R-3m Bi2GeTe4(0001) on Pnma BiCuS2(001) by r²SCAN+rVV10 with HSE06 band edges → valence offset (film less substrate) 0.77 eV
LaScSe2 in R-3m by r2SCAN → bulk modulus 79 GPa
Cd2Zn2TeSe3 in C2, electrons by r²SCAN + spin-orbit coupling → highest power factor over relaxation time (300 K) 1.3 ×10¹⁰ W/(m K² s), highest power factor over relaxation time (600 K) 3.5 ×10¹⁰ W/(m K² s), highest power factor over relaxation time (900 K) 6.3 ×10¹⁰ W/(m K² s)
MgAl2SiAs4 in Pc by r²SCANh (remark: without LO-TO splitting) → highest zone-center phonon 410 cm-1
MgAgAs-type TiPtGe, under uniaxial strain of -0.75% in the [110] direction by PET-OMAD-S (machine-learned potential) → energy relative to the unstrained cell 0.470 meV/atom, uniaxial stress, positive in tension -1.188 GPa
MgCr2V2S8 in Imm2 by r²SCAN + spin-orbit coupling → magnetic anisotropy constant 0.049 MJ/m³, magnetic anisotropy energy 0.019 meV per magnetic atom, spin magnetisation 0.38 T
Ca5Ag2Au in I4/mcm by r2SCAN → absorption of a small sphere in water (400 to 700 nm) 49 μm²/μm³, absorption of a small sphere in water (700 to 1350 nm) 4.8 μm²/μm³
SrPt3Ge in I4mm by r2SCAN → resistivity times mean free path along worst axis 41.6 ×10⁻¹⁶ Ω m²
HfV2Co in P2_1/m by r2SCAN → largest atomic moment 1.31 μB, magnetisation 0.00 T, size of the spin polarisation at Fermi level 0.00 %
Ni3BAs in C2/m by r2SCAN → resistivity times mean free path along worst axis 21.9 ×10⁻¹⁶ Ω m²
CaCuIn2 in Cmcm, (010) face by r2SCAN (remark: on (010), C next to Ca, O to Ca and In) → barrier to splitting adsorbed CO2 in r2SCAN 0.97 eV, energy of CO2's fragments side by side in r2SCAN -0.98 eV, transition-state energy for splitting CO2 in r2SCAN -0.52 eV
In2SnI4 in C2/m by HSE06 → calculated smallest direct gap 2.152 eV
Zn7P10 in Fdd2 by r2SCAN → elastic constant (C11) 146 GPa, elastic constant (C12) 43.5 GPa, elastic constant (C13) 59.7 GPa, elastic constant (C22) 145 GPa, elastic constant (C23) 47.0 GPa, elastic constant (C33) 101 GPa
CsK2V3F12 in P-1 by r²SCAN+U → field gradient Vzz (Cs) 10.3 ×10²¹ V/m², field gradient's asymmetry (Cs) 0.84, quadrupole coupling size (Cs) 0.854 MHz, highest NQR line (Cs) 0.169 MHz, field gradient Vzz (K) -0.86 ×10²¹ V/m², field gradient's asymmetry (K) 0.61
Cu(111) on PbWO4(101) (scheelite structure) by r²SCAN+rVV10 → spacing 2.21 Å
Sr3PdP4 in Immm by r2SCAN → interband ε2 (0.5 eV) 7.1, interband ε2 (0.75 eV) 3.5, interband ε2 (1 eV) 3.2, interband ε2 (1.25 eV) 8.0, interband ε2 (1.5 eV) 16, interband ε2 (2 eV) 4.0
WMoRuRh in P4mm, 1/1 superlattice by r2SCAN → density 13.69 g/cm³, mean distance to the nearest neighbour 2.729 Å, lattice constant a 2.759 Å, lattice constant c 7.712 Å, mean distance from Rh to its 12 nearest neighbours 2.761 Å, mean distance from Ru to its 12 nearest neighbours 2.735 Å
La3Pd9PtB2 in P-3m1 by r2SCAN → permittivity at 633 nm (ε1) -0.48, permittivity at 633 nm (ε2) 18
Na5Bi6Te12 in R-3m, (0001) surface by r²SCAN+rVV10 → surface energy 0.20 J/m2
Te4O9 in R-3, S substitutional on O (SO), at (0.03, 0.18, 0.9), Wyckoff 18f by r²SCAN+rVV10 with HSE06 band edges (remark: further charges may be stable) → zero phonon line (electron capture at charge +4) 2.01 eV, classical barrier to nonradiative capture (electron capture at charge +4) 0.10 eV
Pb6In10S21 in C2/m by r2SCAN → energy above hull 2 meV/atom, cohesive energy 3.52 eV/atom, density 5.99 g/cm³, formation energy with spin-orbit coupling -0.699 eV/atom
Ag3Mg2(PO4)3 in C2/c by r2SCAN → electrons per atom (filled shells, Ag 4d) 9.6, band centre from the valence band top (filled shells, Ag 4d) -2.47 eV, electrons per atom (filled shells, P 3p) 1.0, band centre from the valence band top (filled shells, P 3p) -5.80 eV, electrons per atom (filled shells, O 2p) 5.1, band centre from the valence band top (filled shells, O 2p) -3.60 eV
La2Cu2Zn in Cmmm by r2SCAN → electrons per atom (filled shells, La 5d) 2.5, band centre from the Fermi level (filled shells, La 5d) -1.98 eV, electrons per atom (filled shells, La 4f) 0.2, band centre from the Fermi level (filled shells, La 4f) -1.47 eV, electrons per atom (filled shells, Cu 3d) 9.7, band centre from the Fermi level (filled shells, Cu 3d) -3.36 eV
MgSc2MoO6 in R3 by WC → largest spin moment on one atom 1.441 μB